Simulation summary

With r²SCAN, we obtain for the In1 S6 Tb3 (010) surface (#58) (top layer a half layer of In, then S) a surface energy of 0.9 J/m2.
Calculations on the defect chalcopyrite manganese gallium sulfide (110) surface with r²SCAN (remark: may be polar) yield a surface energy of 0.7 J/m2.
With r²SCAN+rVV10, we obtain for the ordered Cs0.4Li0.6I (001) surface (#12) (top layer a half layer of I, then I and Li) a surface energy of 0.2 J/m2.
Calculations on the Ba2 F8 K1 La1 (110) surface (#139) with r²SCAN yield a surface energy of 0.5 J/m2.
With r²SCAN, we obtain for the Bi2 Ca1 Ni1 Pt1 Ti1 (101) surface (#24) (no spin) a surface energy of 1.1 J/m2.
Calculations on the Be1 Hf1 O3 (01-12) surface (#167) with r²SCAN yield a surface energy of 1.3 J/m2.
Calculations on the Ca1 La1 Si2 (001) surface (#63) (9.8 Å film) with HSE06 (remark: doubtful: it includes the strain energy of another functional's geometry) yield a surface energy of 1.0 J/m2.
Calculations on the Al1 B1 N2 (100) surface (#115) (7.0 Å film) with LAK (remark: doubtful: it includes the strain energy of another functional's geometry) yield a surface energy of 2.0 J/m2.
With r²SCAN+rVV10, we obtain for the (10-1) surface of Eu2Zn2P3 (C2/m) a surface energy of 0.8 J/m2.
With r²SCAN, we obtain for the (210) surface of Mn3AuN (Pm-3m) a surface energy of 1.7 J/m2.
With r²SCAN, we obtain for the C2 Mo3 (131) surface (#12) a surface energy of 1.7 J/m2.
With r²SCAN+rVV10, we obtain for the (010) surface of Ba5In4Te4S7 (Imm2) (ending in Te over In) a surface energy of 0.3 J/m2.
With r²SCAN, we obtain for the ordered Sr0.75Ca0.25O2 (110) surface (#140) a surface energy of 0.7 J/m2.
With r²SCAN, we obtain for the tetragonal dichromium boride (103) surface (no spin) a surface energy of 3.9 J/m2.
With MEAM (force field), we obtain for the Pt8 Ti1 (100) surface (#139) (4.1 Å film) a surface energy of 2.2 J/m2.
Calculations on the ε-molybdic anhydride (001) surface (top layer O, then Mo) with r²SCAN+rVV10 yield a surface energy of 0.2 J/m2.
With r²SCAN+rVV10, we obtain for the As1 Be1 Ge1 P1 (130) surface (#9) a surface energy of 1.2 J/m2.
With r²SCAN, we obtain for the C1 Pr1 Re2 Si1 (112) surface (#63) a surface energy of 1.9 J/m2.
With optB88-vdW, we obtain for the Al1 Cu1 Pt1 (110) surface (#216) (4.1 Å film) (remark: doubtful: it includes the strain energy of another functional's geometry) a surface energy of 1.3 J/m2.
With r²SCAN, we obtain for the Fe4 Sc1 Si2 (100) surface (#58) a surface energy of 2.3 J/m2.
With r²SCAN, we obtain for the Al12 Mg16 Sr1 (111) surface (#217) a surface energy of 0.8 J/m2.
With HSE06, we obtain for the Cd2 Mg1 S1 Se2 (010) surface (#36) (10.9 Å film) a surface energy of 0.4 J/m2.
Calculations on the Gd2 In1 Ni2 (001) surface (#65) (top layer a half layer of Gd, then Ni2In) with r²SCAN yield a surface energy of 1.5 J/m2.
With TM, we obtain for the Au3 Ba1 Si1 (100) surface (#107) (4.7 Å film) (remark: doubtful: it includes the strain energy of another functional's geometry) a surface energy of 0.9 J/m2.
With r²SCAN, we obtain for the Ge3 Mn1 Ni5 (10-12) surface (#193) a surface energy of 1.5 J/m2.
Calculations on the As2 Te1 Y3 (0001) surface (#164) (top layer a half layer of Te, then Y) with r²SCAN+rVV10 yield a surface energy of 1.2 J/m2.
Calculations on the As7 Ni6 (0001) surface (#187) (no spin) with r²SCAN yield a surface energy of 0.5 J/m2.
Calculations on the Cu1 La5 O7 S5 Ti2 (101) surface (#62) (top layer S (out of LaS), then La (out of LaS) and OS) with r²SCAN yield a surface energy of 0.8 J/m2.
With HSE06, we obtain for the Fe4 Pd3 Pt2 (100) surface (#12) (12.0 Å film) (remark: doubtful: it includes the strain energy of another functional's geometry) a surface energy of 1.8 J/m2.
With r²SCAN+rVV10, we obtain for the (105) surface of Ag2HgGeTe4 (I-42m) (remark: perhaps lowered by a distortion) a surface energy of 0.4 J/m2.
Calculations on the As4 Au2 Ba1 (001) surface (#70) with r²SCAN+rVV10 yield a surface energy of 0.5 J/m2.
With r²SCAN, we obtain for the Co1 Ni2 (0001) surface (#164) (12.0 Å film) (remark: doubtful: it includes the strain energy of another functional's geometry) a surface energy of 2.0 J/m2.